At the r2SCAN with spin–orbit coupling level, ThVO4F (C2/m) shows a valence spin splitting of 0.00 meV, a valence spin splitting coefficient α of 0.00 eV Å, a conduction spin splitting of 0.00 meV and a conduction spin splitting coefficient α of 0.00 eV Å. According to r2SCAN with spin–orbit coupling, C₃H₃O₂N₄I (P-1) has a valence spin splitting of 0.00 meV, a valence spin splitting coefficient α of 0.00 eV Å, a conduction spin splitting of 0.00 meV and a conduction spin splitting coefficient α of 0.00 eV Å.